DFT results

Formula & Functional & log₁₀ of the time to failure in hours & Cu solution energy [eV] & Migration barrier of copper [eV] & Grain boundary formation energy [J/m²] \\
\hline
layer of TiN (thickness 2 nm) with Sc atoms along the Σ = 5 (210) CSL boundaries & VASP (PBEsol), unrelaxed & 0.29 & 0.624 & 0.869 & 2.20 \\